First-principles data

We ran HSE06 + spin-orbit coupling on the In₀.₂₅Al₀.₄₃₇₅Ga₀.₃₁₂₅N/In₀.₁₈₇₅Al₀.₁₈₇₅Ga₀.₆₂₅N interface, (0001) orientation, at the in-plane lattice constant of GaN and found that its calculated Eg(In₀.₁₈₇₅Al₀.₁₈₇₅Ga₀.₆₂₅N) is 2.895 eV.